formula, space group, case, method, remark, result
Pd5InSe, P4/mmm, -, r²SCAN, -, interband ε_2 averaged over 800–2500 nm 39
MnPd15Se32, P-1, -, r²SCAN, -, calculated E_gap 0.00 eV
NbPd15Sn4, #123, -, r²SCAN, -, unscreened intraband plasma energy 1.97 eV; lowest bare plasma energy over all polarisations 1.36 eV; quasi-static Q_LSPR (−ε_1/ε_2) at 633 nm 0.19; solar absorptance at zero transmittance 36 %; VLT (10 nm film) 15 %; hyperbolic bandwidth 0.00 eV
InVO2, #12, -, r²SCAN, -, bulk elastic modulus 129 GPa
Ba2Pd7Al12, #174, -, r²SCAN, -, reflectance at 450 nm 47 %; reflectance at 550 nm 51 %; reflectance at 633 nm 58 %; reflectance at 650 nm 60 %
WCu3, #225, under biaxial strain of -1.2% in the (001) plane, GGA-PBEsol, -, volume 12.5 Å³ per atom
α-quartz SiO2, P3221, "Pb on Si's site, in the growth that favours it most", r2SCAN with HSE06 band edges, -, formation energy at the VBM for charge state +1 1.70 eV; formation energy at the VBM for charge state 0 2.92 eV; formation energy at the VBM for charge state -1 7.54 eV; formation energy at the VBM for charge state -2 12.73 eV
calcium metavanadate, #15, T/K = 300, r²SCAN, -, median velocity of phonons carrying heat along the worst-conducting direction 1.6 km/s
Sc3Mg2Ni2, #65, -, r²SCAN, -, net magnetic moment μ 0.00 μB/atom
Hf3Ir6Zn2Ga, #71, -, HSE, -, heat of formation -0.91 eV atom⁻¹
MgSi, #62, -, r²SCAN, -, shortest Si–Si bond length 2.37 Å; minimum Mg–Si interatomic distance 2.71 Å
Rb2Rh3S4, #69, -, HSE, -, calculated minimum direct energy gap 1.66 eV
Na2ReO3, #193, T/K = 300, r²SCAN, -, upper cut-off frequency enclosing 50% of the integrated spectral thermal conductivity κ(ω) 45 cm^-1; upper cut-off frequency enclosing 90% of the integrated spectral thermal conductivity κ(ω) 295 cm^-1
elpasolite Cs2NaScF6, Fm-3m, holes, r2SCAN+SOC, "The holes are so heavy that they may hop rather than move in bands, which the calculation assumes", maximum S²σ/τ at 300 K 15 ×10¹⁰ W/(m K² s); maximum S²σ/τ at 600 K 17 ×10¹⁰ W/(m K² s); maximum S²σ/τ at 900 K 16 ×10¹⁰ W/(m K² s)
Sn2(PO4)Cl, Ama2, -, r²SCAN, -, maximum longitudinal piezoelectric stress coefficient 0.85 C/m2; piezoelectric coefficient d_33 maximized over crystal orientation 14.8 pC/N; max. shear d coefficient 22.4 pC/N; magnitude of d_h 7.6 pC/N; effective g_33 along the optimum direction 113 mV m/N; maximum piezoelectric coupling k² for the thickness mode 9.0 %
Ag2HgSiS2Se2, #42, -, PET-OMat-S (machine-learned potential), without LO-TO splitting, top zone-centre optical mode 460 cm^-1